Simulation summary

| crystal | space group | theory | intraband plasma frequency [eV] | root-mean-square Fermi velocity [×10⁵ m/s] | ρ0 × λ [×10⁻¹⁶ Ω m²] | smallest principal plasma frequency [eV] | plasma frequency along the direction where it is highest [eV] | ρλ along the most favorable axis [×10⁻¹⁶ Ω m²] |
|---|---|---|---|---|---|---|---|---|
| V-Mn-Co compound VMn2Co3 | Cmmm | r2SCAN | 2.47 | 2.74 | 24.1 | 2.38 | 2.61 | 21.5 |
| Cr3IrB3 (chromium iridium boride) | Cmcm | r2SCAN | 1.79 | 1.81 | 29.8 | 0.60 | 2.57 | 15.0 |